Calculated properties

1. Y2Pd3CuGe4 (space group No. 115): r2SCAN meta-GGA unit cell volume 180.0 Å³, number of atoms in the cell 10
2. NiAlBO4 (space group No. 62): r2SCAN+U unit cell volume 240.5 Å³, number of formula units Z 4